Simulation summary

Q: What does LAK give for ScTaAu8 in P4/m, tetragonal (remark: doubtful)?
A: The energy of mixing from TaAu4 and ScAu4 in the I4/m structure is -19.61 meV/atom.